DFT results

crystal & space group & case & theory & remark & result \\
\hline
In$_{0.625}$Ga$_{0.375}$As/In$_{0.75}$Ga$_{0.25}$P heterojunction grown on InP(001) & - & - & HSE06 with spin–orbit coupling & - & band offset CBM(In$_{0.75}$Ga$_{0.25}$P) − CBM(In$_{0.625}$Ga$_{0.375}$As) 0.419 eV; band offset VBM(In$_{0.625}$Ga$_{0.375}$As) − VBM(In$_{0.75}$Ga$_{0.25}$P) 0.383 eV; calculated energy gap of In$_{0.625}$Ga$_{0.375}$As 0.536 eV; calculated energy gap of In$_{0.75}$Ga$_{0.25}$P 1.337 eV \\
VSe & No. 194 & +2% biaxial strain parallel to (0001) & PET-OMat-S (machine-learned potential) & not the ground state & E(ε) − E(0) 6.067 meV/atom; avg. in-plane stress (+ = tension) 2.545 GPa \\